Task: estimate the r²SCAN result for GaInN2 (Pmc2_1, No. 26).
Answer: electron Fröhlich parameter α_e 0.271, binding energy of the electron polaron 21 meV, polaron-renormalized electron effective mass 0.11 m0, hole Fröhlich coupling constant 0.842, hole polaron stabilization energy 67 meV and mean LO phonon frequency ω_LO 79 meV